## cubic Cu<sub>6</sub>ThO<sub>8</sub> in Fm-3m, no. 225
DFT (r2SCAN) results
unit cell volume: 831.0 Å³
number of atoms in the cell: 60

## tetragonal MgSc<sub>3</sub>Ru<sub>2</sub> in P4/mmm, no. 123
WC results
unit cell volume: 110.9 Å³
number of formula units Z: 1

## tetragonal ZrGaSb in P4/nmm, no. 129
DFT (r2SCAN) results
unit cell volume (6 atoms): 130.7 Å³

## WC-type ZrTe
DFT (PBEsol) results
unit cell volume: 46.65 Å³
number of formula units Z: 1

## tetragonal LuNbO<sub>4</sub> in I4<sub>1</sub>/amd, no. 141
PET-OMAD-S (machine-learned potential) results
unit cell volume: 338.7 Å³
number of formula units Z: 4

## HfW17Se36 in P-6m2
HSE06+D3 results
unit cell volume (Z = 1): 1029 Å³

## rhombohedral Ga<sub>2</sub>NAs in R3m, no. 160
SevenNet-0 (machine-learned potential) results
unit cell volume (hexagonal axes): 215.3 Å³
number of atoms in the cell: 12
volume per atom: 17.94 Å³

## tetragonal MoRh<sub>3</sub>Al<sub>2</sub> in P4/mmm, no. 123
DFT (r2SCAN) results
unit cell volume: 81.73 Å³
number of formula units Z: 1
volume per atom: 13.62 Å³

## monoclinic SrGa<sub>2</sub>As<sub>2</sub> in P2<sub>1</sub>/c, no. 14
PET-OMat-S (machine-learned potential) results
unit cell volume (Z = 4): 501.1 Å³

## orthorhombic TaNb<sub>2</sub>Cr<sub>4</sub>Mo in Pmmm, no. 47
hybrid DFT (HSE06) results
unit cell volume (Z = 1): 114.1 Å³

## monoclinic SiGe<sub>5</sub>N<sub>8</sub> in Pm, no. 6
PET-MAD-S 1.6+D3(BJ) (machine-learned potential) results
unit cell volume: 166.3 Å³
number of formula units Z: 1

## HgCd5S2Te4 in P3m1
SOGGA results
unit cell volume: 367.7 Å³
number of atoms in the cell: 12

## hexagonal In<sub>2</sub>TeSe in P-6m2, no. 187
r2SCAN+rVV10 results
unit cell volume: 259.7 Å³
number of formula units Z: 2

## hexagonal YHfN<sub>2</sub> in P6<sub>3</sub>/mmc, no. 194
DFT (r2SCAN) results
unit cell volume (Z = 2): 103.2 Å³

## trigonal NiPtCu in P3m1, no. 156
DFT (PBE) results
unit cell volume (3 atoms): 39.37 Å³

## trigonal SnAs<sub>2</sub>O<sub>6</sub> in P-31m, no. 162
DFT (r2SCAN) results
unit cell volume: 111.7 Å³
number of atoms in the cell: 9

## BiTaS2 in R-3m
DFT (PBE) results
unit cell volume (hexagonal axes, 12 atoms): 245.5 Å³
volume per atom: 20.46 Å³

## tetragonal Cu2MgSiTe4 in I-42m
hybrid DFT (HSE06) results
unit cell volume (16 atoms): 448.0 Å³

## trigonal WTaN<sub>2</sub> in P3m1, no. 156
vdW-DF-cx results
unit cell volume: 49.10 Å³
number of atoms in the cell: 4

## rhombohedral ScFeO<sub>3</sub> in R3m, no. 160
MACE-MPA-0 (machine-learned potential) results
unit cell volume (hexagonal axes): 193.2 Å³
number of atoms in the cell: 15

## monoclinic Ca<sub>2</sub>Y<sub>3</sub>ScO<sub>8</sub> in Cm, no. 8
MACE-MPA-0 (machine-learned potential) results
unit cell volume (Z = 2): 389.0 Å³
volume per atom: 13.89 Å³

## trigonal CaI<sub>2</sub> in P-3m1, no. 164
r2SCAN+rVV10 results
unit cell volume (Z = 1): 120.5 Å³

## monoclinic Ti<sub>4</sub>Ru<sub>6</sub>Bi<sub>2</sub>SbAs in Cm, no. 8
DFT (r2SCAN) results
unit cell volume (28 atoms): 474.3 Å³
volume per atom: 16.94 Å³

## trigonal HgZnS<sub>2</sub> in P3m1, no. 156
Stillinger-Weber (force field) results
unit cell volume: 446.6 Å³
number of formula units Z: 5

## orthorhombic Y<sub>2</sub>NiGaGe<sub>5</sub> in Amm2, no. 38
DFT (r2SCAN) results
unit cell volume: 345.6 Å³
number of formula units Z: 2

## trigonal PbNb<sub>2</sub>O<sub>6</sub> in P-31m, no. 162
PET-OMAD-S (machine-learned potential) results
unit cell volume: 128.5 Å³
number of formula units Z: 1
volume per atom: 14.27 Å³

## tetragonal AmO<sub>2</sub> in I4<sub>1</sub>/amd, no. 141
DFT (PBEsol) results
unit cell volume (Z = 4): 198.9 Å³
volume per atom: 16.57 Å³

## monoclinic Tl<sub>2</sub>PbZrSe<sub>4</sub> in C2/c, no. 15
r2SCAN+rVV10 results
unit cell volume: 899.2 Å³
number of formula units Z: 4
volume per atom: 28.10 Å³

## D022 TaAl<sub>3</sub> in I4/mmm, no. 139
RPBE results
unit cell volume: 128.2 Å³
number of atoms in the cell: 8

## orthorhombic Ba<sub>4</sub>Ru<sub>3</sub>O<sub>10</sub> in Cmce, no. 64
revPBE results
unit cell volume (Z = 4): 1051 Å³

## cubic CaSnF<sub>6</sub> in Fm-3m, no. 225
vdW-DF-cx results
unit cell volume (32 atoms): 620.3 Å³

## tetragonal Ba<sub>3</sub>Sr<sub>3</sub>Sn<sub>2</sub>S<sub>2</sub> in P-4m2, no. 115
revPBE results
unit cell volume (10 atoms): 405.9 Å³